Calculated properties

A lithium atom occupying a cadmium lattice site in hexagonal cadmium sulfide (P6$_3$mc, hexagonal) (site 2b at 1/3 2/3 0.83) was studied in r2SCAN+rVV10 with HSE06 band edges, where its number of unpaired electrons (q = +1) equals 0.00, its number of unpaired electrons (q = 0) equals 1 and its number of unpaired electrons (q = -1) equals 0.00.
monoclinic BaF$_2$O$_5$TeW (P2$_1$/c, monoclinic) (at 300 K) was studied in r²SCAN, where its κ$_L$ along a in a single 100 nm grain equals 0.65 W/m-K, its lattice thermal conductivity κ$_L$ of an individual 100 nm crystallite along the b axis equals 0.94 W/m-K and its single-grain lattice thermal conductivity κ$_l$ (c axis, 100 nm grain) equals 1.4 W/m-K.
Within GGA-PBEsol, tetragonal Mn$_2$V (I4/mmm, tetragonal) is found to have a second-order elastic constant C$_{13}$ of 168.7 GPa, a second-order elastic constant C$_{33}$ of 480.9 GPa, a second-order elastic constant C$_{44}$ of 100.6 GPa, a Poisson's ratio ν$_H$ in the Hill approximation of 0.307, an isotropic aggregate V$_P$ of 7.387 km/s and a S-wave velocity of the polycrystalline material of 3.902 km/s.
Within r²SCAN, hexagonal GeNbTi (P$\bar{6}$2m, hexagonal) is found to have an average QTAIM charge of Ti of 1.15 e, an average QTAIM charge of Nb of 0.54 e and an average QTAIM charge of Ge of -1.69 e.
orthorhombic Ag$_3$Cu$_3$Pt (Cmcm, orthorhombic) was studied in r²SCAN, where its mean interatomic distance between platinum and its 8 nearest neighbouring atoms equals 2.673 angstrom.
Within HSE03, orthorhombic C$_2$Ge$_5$Sn (Cmm2, orthorhombic) is found to have a calculated band gap of 0.0 eV.
Y2GeAs (Cmcm) was studied in r2SCAN+rVV10, where its crystallographic density D$_x$ equals 5.71 g/cm3, its energy relative to the most stable decomposition products equals 20 meV per atom, its cohesive energy of the solid equals 5.35 eV per atom and its density of states at the Fermi level equals 0.31 per eV per atom.
defect chalcopyrite CdAl2S4 (I-4) was studied in PET-OMAD-S (machine-learned potential), where its arithmetic mean of the Voigt and Reuss shear moduli equals 22.74 GPa, its polycrystalline Young's modulus (Hill) equals 57.50 GPa, its second-order elastic constant C$_{11}$ equals 61.47 GPa, its second-order elastic constant C$_{12}$ equals 28.10 GPa, its second-order elastic constant C$_{13}$ equals 32.67 GPa and its second-order elastic constant C$_{33}$ equals 55.70 GPa.
Within HSE06 + spin-orbit coupling, the MgS$_{1-x}$Se$_x$ (x = 0.0625)/Zn$_{0.8125}$Cd$_{0.1875}$S$_{0.3125}$Se$_{0.6875}$ heterojunction, pseudomorphic on GaAs(001) is found to have a conduction band lineup (Zn$_{0.8125}$Cd$_{0.1875}$S$_{0.3125}$Se$_{0.6875}$ measured from MgS$_{0.9375}$Se$_{0.0625}$) of -0.740 eV, a valence band lineup (MgS$_{0.9375}$Se$_{0.0625}$ measured from Zn$_{0.8125}$Cd$_{0.1875}$S$_{0.3125}$Se$_{0.6875}$) of -1.319 eV, a calculated bandgap of MgS$_{0.9375}$Se$_{0.0625}$ of 4.348 eV and a calculated bandgap of Zn$_{0.8125}$Cd$_{0.1875}$S$_{0.3125}$Se$_{0.6875}$ of 2.289 eV.
Within r²SCAN, rhombohedral Al$_2$IrSr$_2$ (R$\bar{3}$m, rhombohedral) is found to have a (ρλ)_max (worst transport axis) of 40.3 ×10⁻¹⁶ Ω m² and a transport spin polarization P$_t$ of -6 %.
Within r2SCAN+rVV10, rhombohedral thallium bismuth sulfide (R$\bar{3}$m, rhombohedral) is found to have a B/G ratio of 1.96, a longitudinal wave speed c$_L$ of 3.33 km/s, a v$_t$ of 1.83 km/s, an average sound speed v$_{avg}$ of 2.04 km/s, a θ$_D$ of 203 K and a minimum lattice thermal conductivity of 0.44 W/m-K.
monoclinic AgK$_2$LiO$_4$Pb (Cm, monoclinic) was studied in HLE16, where its electron band mass equals 0.65 m₀.